Computed values

* monoclinic Na2O7Si3 (C2/c): r2SCAN elastic constant (C46) 12.4 GPa
* monoclinic Ba2Co4O11Pr2 (P2/m): r2SCAN+U elastic constant (C44) 93.0 GPa, elastic constant (C55) 68.8 GPa, elastic constant (C66) 76.1 GPa, elastic constant (C15) -1.3 GPa, elastic constant (C25) -0.5 GPa, elastic constant (C35) 0.1 GPa
* orthorhombic CsSe3TmZn (Cmcm): r2SCAN+rVV10 elastic constant (C44) 12.0 GPa, elastic constant (C55) 26.0 GPa, elastic constant (C66) 17.8 GPa
* antifluorite Ir2P: r2SCAN elastic constant (C11) 638 GPa, elastic constant (C12) 136 GPa, elastic constant (C44) 51.4 GPa
* Ba4SrCa2 (R-3m): r2SCAN elastic constant (C11) 23.2 GPa, elastic constant (C12) 5.5 GPa, elastic constant (C13) 3.1 GPa, elastic constant (C33) 27.5 GPa, elastic constant (C44) 6.1 GPa, elastic constant (C14) 3.9 GPa
* monoclinic IrPdZn4 (C2/m): r2SCAN elastic constant (C46) -19.1 GPa
* rhombohedral As3H4MnNS6 (R3): r2SCAN elastic constant (C11) 56.7 GPa, elastic constant (C12) 18.4 GPa, elastic constant (C13) 8.9 GPa, elastic constant (C33) 26.5 GPa, elastic constant (C44) 7.9 GPa, elastic constant (C14) 1.8 GPa
* C4H10I3NZr (P-1): r2SCAN+rVV10 elastic constant (C45) 0.3 GPa, elastic constant (C46) 1.1 GPa, elastic constant (C56) 0.9 GPa